compound & symmetry & system & method & remark & result \\
\hline
Sc$_{2}$MoN$_{4}$ & #70 & - & r²SCAN+SOC & - & electron band mass 0.41 m0 \\
Cs$_{2}$NbOCl$_{5}$ & #107 & - & HSE06 & - & computed minimum vertical gap between the valence and conduction bands 3.39 eV; computed band gap with SOC 3.29 eV \\
MoCr$_{2}$Si$_{6}$ & #21 & at 300 K & r²SCAN & - & lattice thermal conductivity along the a axis 18 W/(m K); lattice thermal conductivity along the b axis 19 W/(m K); κ$_{L}$ along c 22 W/(m K) \\
CeCo4B4-type YRh$_{4}$B$_{4}$ & - & - & r²SCAN & - & thermal expansion coefficient along the a axis at room temperature 9.0 10⁻⁶/K; coefficient of linear thermal expansion (CLTE) parallel to b at room temperature 9.0 10⁻⁶/K; lattice thermal expansion coefficient (1/c)(dc/dT) at room temperature 5.9 10⁻⁶/K \\
strontium orthoborate (Sr$_{3}$(BO$_{3}$)$_{2}$) & #167 & - & r²SCAN & - & vibrational free energy F$_{vib}$ at T = 50 K 83 meV atom⁻¹; vibrational free energy F$_{vib}$ at T = 100 K 81 meV atom⁻¹; vibrational free energy F$_{vib}$ at T = 200 K 71 meV atom⁻¹; vibrational free energy F$_{vib}$ at T = 298 K 53 meV atom⁻¹; vibrational free energy F$_{vib}$ at T = 600 K -33 meV atom⁻¹; vibrational free energy F$_{vib}$ at T = 1000 K -200 meV atom⁻¹ \\
2H-copper indium oxide & - & copper vacancy (V$_\text{Cu}$) & r²SCAN with HSE06 band edges & - & (0/-1) acceptor level above the valence band 0.10 eV; (0/-1) acceptor level below the conduction band 1.58 eV \\
ilmenite-type ZnSiO3 & R-3 & - & r²SCAN & - & r2SCAN phonon thermal conductivity κ$_{ph}$ in the direction of best heat conduction at room temperature 14.60 W/(m K) \\
InCl4 & C2/m & - & r²SCAN+rVV10 & - & average Bader volume per In atom 13.5 Å3; average Bader volume per Cl atom 30.5 Å3 \\
CsCN7 & P212121 & (111) surface, ending in N (out of CsN2) over N (out of CN2), N, half a plane of N, N, half a plane of N and N, from the bulk band edges & r²SCAN & - & surface ionization energy 6.28 eV \\
ZrPt$_{4}$Al$_{3}$ & #166 & - & r²SCAN & - & average QTAIM charge of Zr 1.87 e; average QTAIM charge of Pt -2.08 e; average QTAIM charge of Al 2.15 e \\
Mg$_{14}$NiMnO$_{16}$ & #47 & at 600 K & r²SCAN+U & - & κ$_{lat}$ 14 W/(m K); κ$_{L}$ (isotopically pure) 14 W/(m K); κ$_{L}$ at 100 nm grain size 8.0 W/(m K); lattice component of thermal diffusivity 3.4 mm²/s; heat capacity at constant volume (C$_{v}$) 4.08 MJ/(m³ K); heat-capacity-weighted anharmonic phonon linewidth as a percentage of frequency 2.3 \\
Zr$_{4}$AuGaN$_{2}$ & #187 & - & r²SCAN & - & real part of the dielectric function at 633 nm -2.2; imaginary part of the dielectric constant at a wavelength of 633 nm 20 \\
Ir(110) [Fm$\bar{3}$m]/CdTe(110) [F$\bar{4}$3m] interface & - & - & r²SCAN+rVV10 & this method failed a lab check: work of separation & work of separation 2.26 J/m² \\
LiAgGa$_{2}$Se$_{4}$ & #82 & - & r²SCAN & - & K/G 2.48; speed of sound (longitudinal) 3.85 km s⁻¹; sound velocity v$_{T}$ (shear mode) 1.97 km s⁻¹; average speed of sound 2.21 km s⁻¹; characteristic Debye temperature Θ 227 K; κ$_{L}$,min 0.52 W/(m K) \\
Ca2Zn2In & C2/m & - & r²SCAN & - & real part of the dielectric function at 633 nm -8.7; imaginary part of the dielectric constant at a wavelength of 633 nm 14 \\
LaYAl$_{2}$ & #38 & - & r²SCAN & - & real part of the dielectric function at 633 nm 1.7; imaginary part of the dielectric constant at a wavelength of 633 nm 16 \\